compound  symmetry  case  method  magnetic moment [μB per atom]
B5C2N5  P3m1  -  r²SCAN  0.00
Cl6CrPa  C2/m  -  r2SCAN+U+rVV10  0.62
PbSb2O6-type CaO6Sb2  -  -  HSE  0.00
MgIrF6  R-3  -  r²SCAN  0.12
Sc2CrVO6  R3  -  r2SCAN+U  0.00
Cd7Sb32Sn16WZn8  P-4  -  r2SCANh  0.00
AlS6Ti3  P-1  -  r²SCAN  0.00
OSc4Sn  C2/c  -  r²SCAN  0.00
YbNiAl2  Cmcm  -  r²SCAN  0.00
Al2Ni5Pt  I4/mmm  -  GGA-PBEsol  0.17
Cd6Cs6Te11  Pmc21  -  r2SCAN+rVV10  0.00
C10H12Cl4MnN2  P-1  -  r2SCAN+rVV10  0.17
Br8KNpPb2  P2/m  -  r2SCAN+U  0.33
Sc3Zr5Ga2C5Br  R3m  -  r²SCAN  0.00
CdCsCuF6  Imma  -  r²SCAN  0.00
Hg5Se4Te  P3m1  -  r2SCAN+rVV10  0.00
GeP4SnZn2  I-4  -  r²SCAN  0.00
Al4As4CdS  Cm  -  r2SCAN+rVV10  0.00
B4BeC4Mg  Cm  -  r2SCAN+rVV10  0.00
C4Ce2FLi3O12  P63/mmc  -  HISS  0.09
AsGe2La4  I-42d  -  r²SCAN  0.09
Ag2CdSeSiTe3  Cm  -  r2SCAN+rVV10  0.00
Li2MgNbO2F3  Imm2  -  r²SCAN  0.00
PdSe4Ti2  C2/m  -  r2SCAN+rVV10  0.00
Mn3NPt  P-4m2  -  r²SCAN  0.00
CeClMoO4  Pc  -  r2SCAN+U  0.14
Ag2Mg4Sr  I4/mmm  -  r²SCAN  0.00
Sr3Ga2Ge4  P31m  -  r²SCAN  0.00
Bi2CeLi3  P-3m1  (10-10)-plane biaxial strain: +0.75%  HSE  0.17
Ba2C12HF  P-6m2  -  r²SCAN  0.00
Ag2CrSe2F  Pmmn  -  r²SCAN  0.50
K4Pu3Te8Ti  R-3m  -  r2SCAN+rVV10  1.00